Formula & Symmetry & Theory & Result \\
\hline
Ti5N3H2 & R-3m & r2SCAN & cell volume (hexagonal axes, Z = 3) 281.4 Å³ \\
LiCuThSe3 & Cmcm & r2SCAN & volume of the conventional unit cell (Z = 4) 578.4 Å³; volume per atom 24.10 Å³ \\
wurtzite silicon carbide & - & PBEsol+D3 & cell volume V (4 atoms) 41.29 Å³ \\
RbCsO6 & Cmmm & vdW-DF3-opt2 & cell volume V 307.2 Å³; number of formula units Z 2 \\
Cd8TeSe6S & F-43m & PBE & unit-cell volume (64 atoms) 1926 Å³ \\
Cs2PbSeSO8 & R3m & r2SCAN & cell volume (hexagonal axes) 679.0 Å³; number of formula units Z 3; volume per atom 17.41 Å³ \\
TeSe3O & P1 & r²SCAN+rVV10 & cell volume (10 atoms) 255.6 Å³ \\
BaCaTi2O6 & Amm2 & PET-OMAD-S (machine-learned potential) & unit cell volume (20 atoms) 241.8 Å³ \\
Mg2PbSiAs4 & I-4 & BEEF-vdW & cell volume V (Z = 2) 438.1 Å³ \\
MnCo3Si6 & Immm & r2SCAN & volume of the conventional unit cell (20 atoms) 232.2 Å³ \\
Ca2CdAsP & Cmc21 & r²SCAN+rVV10 & unit-cell volume (20 atoms) 486.8 Å³ \\
Hf3V3C2N4 & P3m1 & MACE-MPA-0 (machine-learned potential) & cell volume V 125.1 Å³; number of atoms in the cell 12 \\
C9H10ClNO & P-1 & r²SCAN+rVV10 & cell volume V (Z = 2) 412.3 Å³ \\
LuTiF6 & Immm & r²SCAN+U & conventional cell volume 276.8 Å³; number of atoms in the cell 16; volume per atom 17.30 Å³ \\
GaAlPN & Pmm2 & PET-OMat-S (machine-learned potential) & cell volume V (Z = 1) 61.99 Å³ \\
InAlPAs & P3m1 & GFN1-xTB (tight binding) & cell volume 94.39 Å³; number of formula units Z 1 \\